DFT results

crystal  space group  functional  result
Ba2B6O9(OH)4  P21  r²SCAN  effective electron mass at 17° to the [10−1] direction 0.60 mₑ; effective electron mass at 4° to the [101] direction 0.63 mₑ; me* along b 0.64 mₑ
Rb2PrDyTe4  P2/m, monoclinic  r2SCAN+rVV10  me* along b 0.42 mₑ; effective mass of electrons at an angle of 2° to the crystallographic a axis 0.48 mₑ; electron effective mass in a direction tilted 2 degrees from the perpendicular to the ab plane 0.78 mₑ
C4H4CuIN2S  P-1, triclinic  r2SCAN+rVV10  effective mass of electrons at an angle of 3° to the crystallographic a axis 2.4 mₑ; conduction-band effective mass 20° off the ac-plane normal 13 mₑ; electron effective mass in a direction tilted 7 degrees from the perpendicular to the ab plane 44 mₑ
Ca5V3O12Cl  P63/m  r²SCAN  effective mass of conduction electrons within the a–b plane 18 mₑ; electron effective mass along c 8.2 mₑ
Zr2OsPtSb2  I-42d, tetragonal  r²SCAN  effective mass of conduction electrons within the a–b plane 1.1 mₑ; electron effective mass along c 2.0 mₑ
CsSm(SeO3)2  C2/c  r²SCAN  electron mass in a direction 16° away from the perpendicular to the b–c plane 0.95 mₑ; electron mass 16° off the c-axis 4.2 mₑ; me* along b 5.4 mₑ
CsK2TlCl4  P2/m  r2SCAN+rVV10  me* along b 0.60 mₑ; electron mass 19° off the c-axis 0.78 mₑ; electron mass in a direction 19° away from the perpendicular to the b–c plane 1.0 mₑ
CsKCo2Br8  P-1, triclinic  r2SCAN+U+rVV10  me* along b 3.2 mₑ
SrCa8Bi6  R-3, rhombohedral  r2SCAN+rVV10  effective mass of conduction electrons within the a–b plane 0.67 mₑ; electron effective mass along c 0.81 mₑ
NiS2O6  R3, rhombohedral  r2SCAN+U+rVV10  effective mass of conduction electrons within the a–b plane 20 mₑ
CoGeTe3  R-3, rhombohedral  r2SCAN+rVV10  effective mass of conduction electrons within the a–b plane 0.34 mₑ; electron effective mass along c 0.95 mₑ
Li5NbO5  C2/m, monoclinic  r²SCAN  me* along b 0.61 mₑ; electron effective mass in a direction tilted 29 degrees from the perpendicular to the ab plane 1.6 mₑ; effective mass of electrons at an angle of 29° to the crystallographic a axis 6.6 mₑ